Simulation summary

orthorhombic LaGd2Au2 intermetallic [No. 55] by r2SCAN -> volume 27.1 Å³ per atom
zincblende cadmium(II) sulfide [No. 216], (110) in-plane biaxial strain of +2.25%, no out-of-plane cell relaxation by PBEsol -> computed smallest direct gap 0.866 eV; vs experimental value: unstrained CdS (sphalerite, F-43m): band gap = 2.42 eV (298 K)
cubic Ba4Ge (barium germanide) [No. 221] by r2SCAN -> least plasma energy over polarisations 1.29 eV, share of sunlight that a flat surface absorbs 51 %, plasmonic quality −ε1/ε2 at 555 nm 0.42, reflectance at 555 nm 48 %, transmittance of daylight through a film 10 nm thick 48 %, contrast of the reflectance between polarisations at 555 nm 0 points
gamma-caesium tin bromide by HSE06 -> computed least direct gap 1.27 eV
CrMnO4 [Cmmm], at 15 GPa by PBEsol -> lattice constant a 6.089 Å, lattice constant b 6.090 Å, lattice constant c 2.812 Å, density 5.444 g/cm³, mean distance to the nearest neighbour 1.843 Å, shortest distance from O to its first shell of neighbours 1.840 Å
tetragonal F4I2MnSr2 [No. 139] by r2SCAN -> magnetisation μ0M in r2SCAN 0.00 T
fluorite-type PtSn2 [No. 225], uniaxially strained by +1.5% along [111] by PBEsol -> phonon-limited resistivity at 300 K 11.9 μΩ cm
monoclinic LiNi2MnO6 (lithium nickel manganese oxide) [No. 5] by r2SCAN+U -> density 4.48 g/cm³